## scheelite-type BaWO4 [I41/a], N on O's site
r²SCAN with HSE06 band edges results
emission width at 300 K (electron capture at charge 0): 0.64 eV

## monoclinic Mg2ZnS3 [Cc], europium dopant on a zinc site
r²SCAN with HSE06 band edges results
emission width at 300 K (electron capture at charge +1): 0.29 eV

## tetragonal barium calcium tungstate (Ba2CaWO6) [I4/m], lanthanum dopant on a barium site
r²SCAN with HSE06 band edges results
remark: further charges may be stable
emission width at 300 K (hole capture at charge 0): 0.65 eV

## zircon-type ZrSiO4, niobium dopant on a zirconium site
hybrid DFT (HSE06) results
emission width at 300 K (hole capture at charge 0): 0.71 eV

## zinc-blende GaP [F-43m], interstitial P
hybrid DFT (HSE06) results
remark: further charges may be stable
emission width at 300 K (hole capture at charge -1): 0.30 eV

## argutite (germanium dioxide), gallium dopant on a germanium site
r²SCAN with HSE06 band edges results
remark: further charges may be stable
emission width at 300 K (electron capture at charge 0): 0.65 eV

## monoclinic vanadium pentoxide (V2O5) [Cc], hydrogen at an interstitial site
r²SCAN with HSE06 band edges results
remark: further charges may be stable
emission width at 300 K (hole capture at charge 0): 0.60 eV

## lithium niobate-type magnesium titanate, interstitial magnesium
r²SCAN with HSE06 band edges results
remark: further charges may be stable
emission width at 300 K (hole capture at charge +1): 0.66 eV

## rhombohedral BiSc(BO3)2 [R-3], missing bismuth atom
r²SCAN with HSE06 band edges results
emission width at 300 K (electron capture at charge -2): 0.85 eV

## monoclinic C2H9BKN [P2_1/c], missing hydrogen atom, site 4e at 0.1 0.54 0.23
r²SCAN+rVV10 with HSE06 band edges results
remark: further charges may be stable
emission width at 300 K (electron capture at charge +1): 0.65 eV

## tetragonal K2MgH4 [I4/mmm], samarium dopant on a potassium site
r²SCAN with HSE06 band edges results
emission width at 300 K (hole capture at charge +1): 0.75 eV

## MgCdTe2 [Cm], Mg vacancy, site 2a at 0.25 0 0.75
r²SCAN+rVV10 with HSE06 band edges results
remark: further charges may be stable
emission width at 300 K (electron capture at charge -1): 0.31 eV

## orthorhombic-I HfO2 [Pbca], O vacancy, site 8c at 0.0 0.02 0.74
r²SCAN with HSE06 band edges results
remark: further charges may be stable
emission width at 300 K (hole capture at charge +1): 0.69 eV

## wurtz-stannite Cu2MgSiSe4, aluminum dopant on a magnesium site
r²SCAN with HSE06 band edges results
emission width at 300 K (hole capture at charge 0): 0.26 eV

## magnesite (magnesium carbonate) [R-3c], lithium dopant on a magnesium site
r²SCAN with HSE06 band edges results
remark: further charges may be stable
emission width at 300 K (electron capture at charge 0): 0.90 eV

## half-Heusler ZrRhSb, nitrogen dopant on an antimony site
r²SCAN with HSE06 band edges results
emission width at 300 K (hole capture at charge -2): 0.23 eV